* Nb6WRh in Pm-3: r²SCAN ħω_p (intraband, unscreened) 3.91 eV, lowest plasmon frequency 10.43 eV, −Re(ε)/Im(ε) at a wavelength of 633 nm 0.22, solar energy absorption of an opaque layer 32 %, T$_{vis}$ of a 10 nm film 13 %, average interband ε₂ between 800 and 2500 nm 69